Computed values

Crystal  Symmetry  Method  Result
orthorhombic copper nickel germanide (Cu$_2$NiGe)  Pmmn  r2SCAN+rVV10  cell volume (Z = 2) 93.68 Å³
orthorhombic intermetallic TaV$_3$Pd$_4$  Amm2  DFT-PBEsol  unit cell volume 230.7 Å³; number of atoms in the cell 16; volume per atom 14.42 Å³